{"compound": "TiNi2Ag", "space_group": "Fm-3m", "method": "PET-OMat-S (machine-learned potential)", "volume of the conventional unit cell (16 atoms) [Å³]": 217.4}